r2SCAN run on La3TaPd12 (P4/mmm) finished: real permittivity ε′ at 633 nm = 16, Im(ε) at 633 nm = 24